DFT results

compound & symmetry & theory & result \\
\hline
Pt3Ni2Al3 & P4mm & PET-OMat-S (machine-learned potential) & unit cell volume 112.1 Å³; number of atoms in the cell 8 \\
LuUF6 & P21/m & r2SCAN & unit cell volume (16 atoms) 205.8 Å³ \\
aluminum tantalate & I-4m2 & r2SCAN & unit cell volume (12 atoms) 137.4 Å³ \\
Hf4ZrN4 & I4/m & r2SCAN & unit cell volume 233.6 Å³; number of formula units Z 2 \\
WAlO4 & Cmmm & HSE06 & unit cell volume 118.1 Å³; number of atoms in the cell 12 \\
Ti11Co4Al9 & Cmmm & r2SCAN & unit cell volume 722.9 Å³; number of atoms in the cell 48 \\
InAsF6 & R-3 & HSE06 & unit cell volume (hexagonal axes) 396.8 Å³; number of atoms in the cell 24 \\
Sc3Zr3FeInBi & P-6 & PBEsol & unit cell volume (9 atoms) 191.9 Å³ \\
HfWCSi & R3m & PET-OMat-S (machine-learned potential) & unit cell volume (hexagonal axes) 172.1 Å³; number of formula units Z 3 \\
Li2AgAu5 & C222 & LDA & unit cell volume 248.3 Å³; number of atoms in the cell 16; volume per atom 15.52 Å³ \\
CdSiN2 & Pna21 & r2SCAN+rVV10 & unit cell volume 188.3 Å³; number of formula units Z 4 \\
CaPdAl & Pnma & r2SCAN & unit cell volume 243.4 Å³; number of atoms in the cell 12 \\